DFT results

r2SCAN+SOC predicts that the (11-20) surface of AlNbC2 (space group R-3m) (9.3 Å film) has an E_surf of 2.8 J m⁻².

r2SCAN+rVV10 gives amorphous Hf53Y47 oxynitride with 22% N (remark: a learned potential made the glass) a minimum thermal conductivity at 300 K (Cahill-Pohl model) of 0.88 W/m-K, a high-T Cahill-Watson-Pohl minimum thermal conductivity of 0.98 W/m-K, a longitudinal sound velocity v_l of 4.97 km s⁻¹ and a v_T of 2.55 km s⁻¹.

r2SCAN+rVV10 gives C12H11AgF3N3O3S2 (space group P-1) a minimum C–H interatomic distance of 1.08 Å, a minimum C–N interatomic distance of 1.32 Å, a minimum C–F interatomic distance of 1.34 Å, a minimum O–S interatomic distance of 1.45 Å, a minimum C–S interatomic distance of 1.75 Å and a minimum Ag–N interatomic distance of 2.15 Å.

r²SCAN gives a film of LaSe on ZnO (0001) an interface energy of -2.04 J m⁻².

r2SCAN+U predicts that Ce2Br5 (space group P21/m) has a saturation magnetization of 0.15 T.

PET-OMat-S (machine-learned potential) predicts that Mn₅In (space group Cmmm) has a bulk modulus B_0 of 127 GPa.

r²SCAN predicts that the (010) surface of YHf5N6 (space group C2/m) (14.5 Å film) has an average nearest-neighbor distance of 2.216 Å, a slab thickness between the outermost nuclei of 12.83 Å and a smallest interatomic separation of 2.088 Å.

HSE06 + spin-orbit coupling predicts that the InAs₀.₆₂₅P₀.₃₇₅/Al₀.₀₆₂₅Ga₀.₉₃₇₅Sb heterojunction, pseudomorphic on GaSb(001) has an electron barrier from InAs₀.₆₂₅P₀.₃₇₅ into Al₀.₀₆₂₅Ga₀.₉₃₇₅Sb of 0.734 eV, a hole barrier from InAs₀.₆₂₅P₀.₃₇₅ into Al₀.₀₆₂₅Ga₀.₉₃₇₅Sb of -0.611 eV, a calculated energy gap of InAs₀.₆₂₅P₀.₃₇₅ of 0.517 eV and a calculated energy gap of Al₀.₀₆₂₅Ga₀.₉₃₇₅Sb of 0.640 eV.